* anti-ThCr2Si2-type La₂BiO₂: r2SCAN 5d-projected electron count per La site in the occupied bands 1.3, occupied La 5d band centre relative to EF -3.93 eV, 4f-projected electron count per La site in the occupied bands 0.2, occupied La 4f band centre relative to EF -3.35 eV, 6s-projected electron count per Bi site in the occupied bands 1.8, occupied Bi 6s band centre relative to EF -10.26 eV
* La₂Pd₃ZnGa₄ in #115: r2SCAN bulk modulus B0 101 GPa
* MgCoC4N4Se4 in I-4: PBEsol magnetization M 0.2 μB per atom
* silver in #225: BEEF-vdW G_iso 23.8 GPa, isotropic Young's modulus 64.4 GPa, effective isotropic Poisson ratio 0.355, second-order elastic constant C11 91.0 GPa, second-order elastic constant C12 65.6 GPa, second-order elastic constant C13 65.6 GPa; vs experiment: shear modulus 28 GPa (single crystal), Young's modulus 76 GPa (fcc, 293 K), Poisson's ratio 0.38 (fcc), C11 124 GPa (single crystal, 300 K), C12 89.4 GPa (single crystal)
* Ga2AsSb in R3m: r2SCAN formation energy from the elements -0.3 eV per atom
* Ag₂Ni₃F₈ in #12: r²SCAN+U and HSE06 maximum polar-mode LO frequency ωLO 491 cm^-1
* lithium hexafluoroferrate in #33: r²SCAN+U avg. Bader charge (Li) 0.92 e, avg. Bader charge (Fe) 2.14 e, avg. Bader charge (F) -0.82 e
* Ba₁₁Ir₄O₂₄ in #88: r2SCAN bandgap pressure coefficient αP -4.4 meV/GPa, calculated hydrostatic deformation potential of the gap (dE_g/dlnV) 0.39 eV, calculated dE_g^dir/d ln V 0.48 eV, logarithmic volume derivative of the magnetic moment 0.18, bulk modulus (K) 89.8 GPa
* V₈Ga₄CN₃ in #164: r2SCAN bulk modulus B0 153 GPa
* pyrochlore indium disilicate, p-type carriers: r²SCAN+SOC Seebeck coefficient S at T = 600 K and doping concentration 1e+18 cm⁻³ 833 uV/K, Seebeck coefficient S at T = 600 K and doping concentration 1e+19 cm⁻³ 634 uV/K, Seebeck coefficient S at T = 600 K and doping concentration 1e+20 cm⁻³ 436 uV/K, Seebeck coefficient S at T = 600 K and doping concentration 1e+21 cm⁻³ 237 uV/K
* Cu₁₂Au₃Ga in #123: r2SCAN unscreened free-electron (Drude) plasma energy 7.72 eV, lowest principal unscreened plasma frequency 7.63 eV, −ε′/ε″ (633 nm) 1.5, total solar absorptance of an opaque surface 21 %, VLT (10 nm film) 40 %, hyperbolic bandwidth 0.00 eV
* CsLuCdSe₃ in #63: HSE06 calculated bandgap 3.1 eV
* LaHfTaO₆ in #33: r2SCAN mass density 8.19 g/cm^3, signed distance to the hull of all other phases (positive above) -2 meV atom⁻¹, atomisation energy per atom 7.54 eV per atom
* NbPd₆In in #123: r2SCAN 11 component of the elastic stiffness tensor in Voigt notation 267 GPa, 12 component of the elastic stiffness tensor in Voigt notation 145 GPa, 13 component of the elastic stiffness tensor in Voigt notation 143 GPa, 33 component of the elastic stiffness tensor in Voigt notation 255 GPa, 44 component of the elastic stiffness tensor in Voigt notation 92.7 GPa, 66 component of the elastic stiffness tensor in Voigt notation 105 GPa
* lakargiite (calcium zirconate), interstitial Zr: HSE06 (remark: further charges may be stable) (4+/2+) CTL above the VBM 4.43 eV, (4+/2+) CTL below the CBM 1.23 eV, (2+/+) CTL above the VBM 4.64 eV, (2+/+) CTL below the CBM 1.02 eV, (+/0) CTL above the VBM 5.28 eV, (+/0) CTL below the CBM 0.39 eV
* NaAgMnBr₄ in #74: r²SCAN+U+rVV10 average manganese spin moment with its induced spin polarisation included 5 μB